optB86b-vdW gives a (11-20)-oriented surface of Be-Hf compound Be2Hf [P6/mmm, no. 191] (15.1 Å thick) (remark: doubtful: it includes the strain energy of another functional's geometry) a γ_surf of 2.80 J m⁻².
DFT (r2SCAN) predicts that TmAgPb [P-62m] has a zz component of the Ag electric-field-gradient tensor in its principal axis system of -0.80 ×10²¹ V/m² and an Ag-site field-gradient asymmetry parameter of 0.09.
DFT (r2SCAN) predicts that the Rb-Au-In compound RbAu4In6 [P-6m2, no. 187] has an unscreened Drude ħω_p of 5.20 eV, an unscreened plasma energy (minimum over polarisation directions) of 4.49 eV, a lowest plasmon energy ħω_pl of 10.16 eV, a negative of the ratio of the real to the imaginary part of the permittivity at 633 nm of 0.94, a solar absorptance at zero transmittance of 23 % and a daylight transmission at 10 nm thickness of 24 %.
HSE06 + SOC predicts that Bi3AsS6 [P21/m] has a thermopower of the undoped material at 600 K assuming DOS-proportional scattering of -786 μV/K and a thermopower of the undoped material at 900 K assuming DOS-proportional scattering of -535 μV/K.